{"formula": "BeCdZn2TeSe3", "sg": "Pm", "xc": "r²SCAN", "volume of the conventional unit cell [Å³]": 386.1, "number of formula units Z": 2}